Calculated properties

We ran r²SCAN on YRhGaAl4 (P4/mmm, tetragonal) and found that its color coordinate L* is 77, its a* value is 1, its CIE b* is -1 and its CIELAB chroma is 2. When TiNi4Zn (F-43m) is calculated with r²SCAN, the color coordinate L* is 82, the a* value is -3, the CIE b* is -1 and the CIELAB chroma is 3. When Pd2Pt5Sb (Pbam) is calculated with r²SCAN, the color coordinate L* is 83, the a* value is 1, the CIE b* is 3 and the CIELAB chroma is 3. We ran r²SCAN on ScRhP (P-62m, hexagonal) and found that its color coordinate L* is 71, its a* value is 2, its CIE b* is -2 and its CIELAB chroma is 2. We ran r²SCAN on Ti3Rh4Au (R-3m, rhombohedral) and found that its color coordinate L* is 78, its a* value is -1, its CIE b* is -5 and its CIELAB chroma is 5. We ran r²SCAN on NiPt5Ag2 (I4/mmm, tetragonal) and found that its color coordinate L* is 86, its a* value is 0.00, its CIE b* is 4 and its CIELAB chroma is 4. When IrBiSb (P2_1/c, monoclinic) is calculated with r²SCAN, the color coordinate L* is 76, the a* value is 1, the CIE b* is -2 and the CIELAB chroma is 2. When In2Ga2Sn (C2/m, monoclinic) is calculated with r²SCAN, the color coordinate L* is 92, the a* value is 0.00, the CIE b* is -1 and the CIELAB chroma is 1. We ran r²SCAN on PtSc4Se2S (P2/m, monoclinic) and found that its color coordinate L* is 66, its a* value is -3, its CIE b* is 12 and its CIELAB chroma is 12. We ran r²SCAN on Ba2PtAu3Ga4 (P-4m2) and found that its color coordinate L* is 86, its a* value is -2, its CIE b* is 9 and its CIELAB chroma is 10. We ran r²SCAN on DyWC2 (Pnma, orthorhombic) and found that its color coordinate L* is 74, its a* value is 1, its CIE b* is 3 and its CIELAB chroma is 3. When LaGe3 (R-3m, rhombohedral) is calculated with r²SCAN, the color coordinate L* is 83, the a* value is 0.00, the CIE b* is 1 and the CIELAB chroma is 1.